r2SCAN predicts that Pd3Ag8 [#12] has a unit-cell volume of 363.9 Å³ and a number of formula units Z of 2.
HISS predicts that TiCu3 [Pm-3m] (remark: doubtful) has a unit-cell volume of 55.45 Å³ and a number of atoms in the cell of 4.
HSE06 gives LuSF [R-3m] a unit-cell volume (hexagonal axes, 18 atoms) of 333.9 Å³ and a volume per atom of 18.55 Å³.
HSE06 predicts that BaTlPbH [P3m1] has a unit-cell volume (Z = 1) of 114.1 Å³ and a volume per atom of 28.52 Å³.
MACE-MPA-0 (machine-learned potential) predicts that Pb2Ca2SbBiS [#107] has a unit-cell volume (14 atoms) of 463.3 Å³.
r2SCAN predicts that TiMo2AlC2 [P63/mmc] has a unit-cell volume (Z = 2) of 144.8 Å³ and a volume per atom of 12.07 Å³.
MS-B86bl predicts that CaInN [P4/nmm] has a unit-cell volume of 112.4 Å³ and a number of atoms in the cell of 6.
optB88-vdW predicts that orthorhombic magnesium silicon nitride has a unit-cell volume (Z = 4) of 175.0 Å³.